{"compound": "ZrTi3H4", "space_group": "Cmmm", "method": "PBEsol", "unit cell volume (16 atoms) [Å³]": 167.0}
{"compound": "SnCdO2", "space_group": "P21/m", "method": "r2SCAN+D3(BJ)", "conventional cell volume (8 atoms) [Å³]": 134.1}
{"compound": "antifluorite K2S", "method": "vdW-DF3-opt2", "cell volume V [Å³]": 395.2, "number of atoms in the cell": 12}
{"compound": "xenotime-type LuAsO4", "method": "N12", "unit cell volume (Z = 4) [Å³]": 300.0}
{"compound": "fluorite-type BaCl2", "method": "r2SCAN+rVV10", "unit-cell volume (Z = 4) [Å³]": 387.6, "volume per atom [Å³]": 32.30}
{"compound": "alpha-VIr", "space_group": "Cmmm", "method": "r2SCAN0", "unit cell volume (8 atoms) [Å³]": 108.5, "volume per atom [Å³]": 13.56}
{"compound": "Y2MnSe2S2", "space_group": "Imma", "method": "PBEsol", "unit cell volume [Å³]": 695.3, "number of formula units Z": 4}
{"compound": "SnO2", "space_group": "P63/mmc", "method": "PET-OMat-S (machine-learned potential)", "volume of the unit cell [Å³]": 353.2, "number of atoms in the cell": 12}